Simulation summary

| crystal | space group | method | remark | result |
|---|---|---|---|---|
| hexagonal Tl$_{3}$Ga$_{9}$O$_{2}$S$_{13}$ | P$\bar{6}$ | r2SCAN meta-GGA | signs depend on the cell's orientation | r$_{11}$^ion -2.28 pm/V; r$_{22}$^ion 1.11 pm/V |
| B3 beryllium sulfide | - | r2SCAN meta-GGA | signs depend on the cell's orientation | r$_{41}$^ion 0.70 pm/V |